crystal; space group; case; functional; remark; result
anti-Ruddlesden-Popper Sr4Sb2O; -; -; MACE-MPA-0 (machine-learned potential); -; formation energy -1.62 eV/atom
InZr2S4; P2/m; -; r2SCAN+rVV10; -; "mean Bader basin volume (In) 30.0 Å³; mean Bader basin volume (Zr) 12.6 Å³; mean Bader basin volume (S) 28.4 Å³"
Be6Mn8Si6O24SeS; P23; -; PBEsol+DMFT; not the ground state; calculated band gap 4.48 eV
CaSiN2; I-42d; -; r²SCAN; -; "strongest infrared line 695 cm-1; strongest infrared line's intensity 1294 km/mol; total infrared intensity 4696 km/mol; highest polar longitudinal frequency 1020 cm-1"
Ti2CuGa2; P4/mbm; -; r²SCAN; -; "quadrupole coupling size (Cu) 10.2 MHz; highest NQR line (Cu) 5.09 MHz; field gradient Vzz (Ga) -5.51 ×10²¹ V/m²; field gradient's asymmetry (Ga) 0.08; quadrupole coupling size (Ga) 22.8 MHz; highest NQR line (Ga) 11.4 MHz"
ordered Hf1.5Zr0.5N; C2/m; -; r²SCAN; -; "states at the Fermi level per eV per atom of its element (Hf 5d) 0.89; states at the Fermi level per eV per atom of its element (Zr 4d) 0.98; states at the Fermi level per eV per atom of its element (N 2p) 0.13"
monoclinic V2O3; -; -; HSE06; -; "electronic permittivity 5.69; refractive index 2.39; birefringence 0.140; reflectance below the gap 0.168; electronic polarisability 7.39 Å³ per formula unit"
hexagonal Hf(0001)/orthorhombic ZrGe(110) junction; -; -; r2SCAN+rVV10; -; "work of separation 3.06 J/m²; shortest distance across 2.70 Å; contact potential 0.921 eV"
Cu3PSe4; I-42m; point defect Cr_Cu, Wyckoff 4d, x = 0, y = 0.5, z = 0.25, most favourable chemical potentials for this defect; r2SCAN with HSE06 band edges; -; formation energy with Fermi level in mid gap 1.88 eV
BaPt2SnSb; P21/m; -; r²SCAN; -; resistivity times mean free path along worst axis 27.3 ×10⁻¹⁶ Ω m²
chursinite (Hg3AsO4); -; -; r2SCAN shifted to the HSE06 gap; -; "refractive index at long wavelengths 2.29; electronic permittivity 5.23; refractive index at 589 nm 2.45; birefringence at long wavelengths 0.145; birefringence at 589 nm 0.196; onset of direct absorption at 1 per μm 2.72 eV"
MgNi; Fd-3m; -; r²SCAN; -; formation energy -0.14 eV/atom
Sr2WO5; Pnma; -; HSE06; -; volume 16.4 Å³/atom
Y6Pt2Zn; Immm; -; r²SCAN; -; "width of hyperbolic range 0.00 eV; mean interband ε2 from 800 to 2500 nm 39"
RbTiBr3; P-1; -; HSE06; -; calculated least direct gap 2.72 eV
La3YNi8; Cm; point defect V_La (q = 0) (next to 1 La, 12 Ni and 3 Y), calculated in a cell of 36 atoms; r²SCAN; -; "mean outward shift of the defect site's first shell of neighbours -0.110 Å; largest shift of a host atom 0.747 Å"